First-principles data

formula	space group	system	theory	remark	result
ordered Sr$_{0.5}$Ca$_{0.5}$AgZn	P$\bar{3}$m1, No. 164	-	r2SCAN	-	visible light transmittance of a 10 nm film 41 %; spectral extent of optical hyperbolicity 0.00 eV; average imaginary part of the interband relative permittivity (800–2500 nm) 25
PuLaLi$_2$O$_2$Se$_2$	P4mm, No. 99	-	r2SCAN	-	magnetisation μ$_{0M}$ 0.39 T
AlZnCdCuTe$_4$	I$\bar{4}$, No. 82	carriers: electrons	full matrix elements in PBEsol, on HSE06's bands	-	electron mobility μ$_e$ (full matrix elements) 1300 cm²/(V s)
ordered Mg$_{0.5}$Zn$_{0.5}$SnAs$_2$	I$\bar{4}$, No. 82	holes	r2SCAN + spin-orbit coupling	The undoped crystal's own electrons and holes change the coefficient by 10 μV/K or more up to 10¹⁹ per cm³ at 900 K, and the second set's often at heavier doping and lower temperature too. Those values hang on the gap, and on giving electrons and holes the same relaxation time. r2SCAN usually makes a gap too narrow. HSE06 gives these bands a gap of 0.93 eV	Seebeck coefficient α for a doping density of 1e+18/cm³ at 600 K 567 μV K⁻¹; Seebeck coefficient α for a doping density of 1e+19/cm³ at 600 K 380 μV K⁻¹; Seebeck coefficient α for a doping density of 1e+20/cm³ at 600 K 201 μV K⁻¹; Seebeck coefficient α for a doping density of 1e+21/cm³ at 600 K 83 μV K⁻¹